Computed values

According to r2SCAN meta-GGA, InGaAlP3 in Cm has a unit-cell volume (12 atoms) of 263.9 Å³. At the r²SCAN+rVV10 level, RhAsSe in P2₁3 shows a unit cell volume of 210.5 Å³ and a number of atoms in the cell of 12.